When InAlO3 in No. 62 (compare: mixture) is calculated with PBEsol against the same mixture relaxed again, the E(compound) − E(competing-phase mixture) in PBEsol is 42 meV atom⁻¹.